First-principles data

[r²SCAN+U+rVV10] CsCoMnCl6 (No. 5): electron effective mass = 10.00 m_e
[WC] ZnBiS2Cl (No. 12): electron effective mass = 0.38 m_e
[LDA] C4F6 (R-3m), at 1.5 GPa (remark: doubtful): electron effective mass = 5.22 m_e
[r²SCAN] In2AlP2As (No. 8): electron effective mass = 0.10 m_e
[LDA] ordered Cd2Sn0.5Si0.5O4 (No. 10): electron effective mass = 0.17 m_e
[r²SCAN+rVV10] RbK2BiSe3 (No. 198): electron effective mass = 3.40 m_e
[r²SCAN+rVV10] KNbS3 (No. 11): electron effective mass = 0.61 m_e
[r²SCAN] AgSbOS (No. 4): electron effective mass = 0.51 m_e
[r²SCAN] aluminum arsenate (No. 20): electron effective mass = 0.54 m_e
[r²SCAN+U+rVV10] AgWCl6 (No. 2): electron effective mass = 1.10 m_e
[r²SCAN+U] PbCo2SbO6 (No. 146): electron effective mass = 7.70 m_e
[HISS] C6H6N4O2 (No. 2), (001) biaxial strain, ε = -1.5% (remark: doubtful): electron effective mass = 2.42 m_e